Computed values

When PRh3Y [I4mm] is calculated with PET-OMAD-S (machine-learned potential) (remark: without LO-TO splitting), the highest Γ-point phonon frequency is 468 cm-1.
When Ga2GeTi5 [I4/mcm] is calculated with r²SCAN, the energy span of the magnon dispersion is 457 meV.